First-principles data

Task: estimate the r²SCAN result for La3AlSn3 (C2/m).
Answer: energy above hull (E_hull) 28 meV per atom, energy of cohesion 4.39 eV atom⁻¹, DOS at E_F 0.70 per eV per atom, bare electronic specific heat coefficient γ 11.55 mJ/(mol K²), theoretical density 6.40 g cm⁻³ and heat of formation with spin-orbit effects included -0.796 eV atom⁻¹

Q: What does r2SCAN+rVV10 give for PtTeSe (P21/m)?
A: The energy above hull (E_hull) is 19 meV per atom, the energy of cohesion is 4.19 eV atom⁻¹, the DOS at E_F is 0.32 per eV per atom, the bare electronic specific heat coefficient γ is 2.25 mJ/(mol K²), the theoretical density is 9.68 g cm⁻³ and the heat of formation with spin-orbit effects included is -0.398 eV atom⁻¹.

Task: estimate the PBEsol+DMFT result for MgCoIrSn (F-43m, cubic) ((110) biaxial strain, ε = -3%).
Answer: Sommerfeld parameter γ 10.600 mJ/(mol K²)

Task: estimate the r²SCAN result for Rb2PtRh2S4 (Fmmm, orthorhombic).
Answer: energy above hull (E_hull) 48 meV per atom, energy of cohesion 4.14 eV atom⁻¹, DOS at E_F 0.29 per eV per atom, bare electronic specific heat coefficient γ 6.21 mJ/(mol K²), theoretical density 5.32 g cm⁻³ and heat of formation with spin-orbit effects included -0.811 eV atom⁻¹

Task: estimate the r2SCAN+rVV10 result for Cd7ZnTe8 (F-43m).
Answer: V(300 K) 33.91 Å3/atom, theoretical density at a temperature of 300 K 5.73 g cm⁻³, static bulk modulus 44 GPa, volumetric elastic modulus at 0 K 43 GPa, volumetric elastic modulus at 300 K 43 GPa and isobaric heat capacity at 300 K 390 J/(mol K)

Task: estimate the r²SCAN result for BaPdAuGaSn (P4/nmm, tetragonal).
Answer: energy above hull (E_hull) 57 meV per atom, energy of cohesion 3.82 eV atom⁻¹, DOS at E_F 0.52 per eV per atom, bare electronic specific heat coefficient γ 6.05 mJ/(mol K²), theoretical density 8.74 g cm⁻³ and heat of formation with spin-orbit effects included -0.698 eV atom⁻¹

Q: What does r²SCAN give for Cu2Au3 (I4/mmm)?
A: The energy above hull (E_hull) is 0.0 meV per atom, the energy of cohesion is 3.66 eV atom⁻¹, the DOS at E_F is 0.28 per eV per atom, the bare electronic specific heat coefficient γ is 3.30 mJ/(mol K²), the theoretical density is 15.74 g cm⁻³ and the heat of formation with spin-orbit effects included is -0.059 eV atom⁻¹.

Task: estimate the r2SCAN+rVV10 result for Ba3AsBr2 (Immm).
Answer: energy above hull (E_hull) 5 meV per atom, energy of cohesion 4.02 eV atom⁻¹, DOS at E_F 0.36 per eV per atom, bare electronic specific heat coefficient γ 5.04 mJ/(mol K²) and theoretical density 4.92 g cm⁻³

Task: estimate the r²SCAN result for Mg6MnS8 (Fm-3m, cubic).
Answer: constant-volume heat capacity at 50 K 42 J/(mol K), constant-volume heat capacity at 100 K 165 J/(mol K), constant-volume heat capacity at 200 K 294 J/(mol K), constant-volume heat capacity at 298 K 334 J/(mol K), constant-volume heat capacity at 600 K 363 J/(mol K) and constant-volume heat capacity at 1000 K 370 J/(mol K)

Q: What does r²SCAN give for MgMn4S8 (R-3m, rhombohedral)?
A: The energy above hull (E_hull) is 35 meV per atom, the energy of cohesion is 3.88 eV atom⁻¹, the DOS at E_F is 0.08 per eV per atom, the bare electronic specific heat coefficient γ is 2.5 mJ/(mol K²) and the theoretical density is 3.32 g cm⁻³.

Task: estimate the r²SCAN result for YHf4Zn5 (P4/mmm, tetragonal).
Answer: energy above hull (E_hull) 47 meV per atom, energy of cohesion 3.94 eV atom⁻¹, DOS at E_F 0.37 per eV per atom, bare electronic specific heat coefficient γ 8.7 mJ/(mol K²), theoretical density 10.15 g cm⁻³ and heat of formation with spin-orbit effects included -0.249 eV atom⁻¹

Q: What does r2SCAN+rVV10 give for Ba2SrIr (Immm, orthorhombic)?
A: The energy above hull (E_hull) is 30 meV per atom, the energy of cohesion is 3.67 eV atom⁻¹, the DOS at E_F is 0.67 per eV per atom, the bare electronic specific heat coefficient γ is 6.32 mJ/(mol K²), the theoretical density is 5.09 g cm⁻³ and the heat of formation with spin-orbit effects included is -0.133 eV atom⁻¹.